Calculated properties

Q: What does r2SCAN give for orthorhombic Ho3GaS6 (space group No. 36) (at 300 K)?
A: The κL along a in a single 100 nm grain is 2.0 W/mK, the b-axis lattice thermal conductivity of a single 100 nm grain is 1.6 W/mK and the c-axis κph within one 100 nm crystallite is 2.1 W/mK.

Task: estimate the r2SCAN result for trigonal Ca10(O2)(PO4)6 (space group No. 147) (at 300 K).
Answer: κL along a in a single 100 nm grain 1.5 W/mK, b-axis lattice thermal conductivity of a single 100 nm grain 1.5 W/mK and c-axis κph within one 100 nm crystallite 1.7 W/mK